monoclinic Cd3GaIn2P3Se3 in Cm, at 1 GPa
functional: r²SCAN
lowest optical phonon at the zone centre (negative if imaginary): 43.77 cm⁻¹

Sr2Ti2P2OF2 in I4/mmm
functional: SevenNet-0 (machine-learned potential)
lowest optical phonon at the zone centre (negative if imaginary): 84.56 cm⁻¹

orthorhombic ordered YSc0.5Ga0.5N2 in Pmmm
functional: PET-MAD-S 1.6 (machine-learned potential)
lowest optical phonon at the zone centre (negative if imaginary): -177.6 cm⁻¹

tetragonal AlMoNi2 in P4/mmm, +1.5% shear strain between [110] and [001]
functional: r²SCAN
lowest optical phonon at the zone centre (negative if imaginary): 159.7 cm⁻¹

tetragonal AlAuS4Sn in I-4, on the lattice of AgAlSnS4
functional: HSE
lowest optical phonon at the zone centre (negative if imaginary): 15.65 cm⁻¹

rhombohedral Cl6SnZn in R-3, on the lattice of CdSnCl6
functional: SevenNet-l3i5 (machine-learned potential)
lowest optical phonon at the zone centre (negative if imaginary): -51.31 cm⁻¹

monoclinic Cu2S3TeV in Cm, +1.5% biaxial strain in the (001) plane, other dimensions held
functional: r2SCAN+D3(BJ)
lowest optical phonon at the zone centre (negative if imaginary): 78.11 cm⁻¹

tetragonal ordered Hg0.5Mg0.5Se0.75Te0.25 in P-4m2, +0.8% biaxial strain in the (100) plane
functional: DFT-LDA
lowest optical phonon at the zone centre (negative if imaginary): 16.39 cm⁻¹

tetragonal AgGa2LiTe4 in I-4, +3.6% uniaxial strain along [110]
functional: r²SCAN
lowest optical phonon at the zone centre (negative if imaginary): 37.46 cm⁻¹

Ca4Pt in Pm-3m
functional: DFT-LDA
lowest optical phonon at the zone centre (negative if imaginary): 61.63 cm⁻¹

tetragonal Al2ZnZr in P4/mmm
functional: HSE
lowest optical phonon at the zone centre (negative if imaginary): 142.7 cm⁻¹

V6CN2 in P312
functional: HSE
lowest optical phonon at the zone centre (negative if imaginary): 216.1 cm⁻¹